| Crystal | Space group | System | Theory | Remark | r2SCAN E<sub>act</sub> for NH<sub>3</sub>_ads dissociation [eV] | r2SCAN transition-state energy for NH<sub>3</sub> dissociation [eV] |
|---|---|---|---|---|---|---|
| Th<sub>3</sub>Cu<sub>4</sub>Sn<sub>4</sub> | Immm | (110) surface | r2SCAN | on (110), nearest to Sn and Th | 0.99 | -0.12 |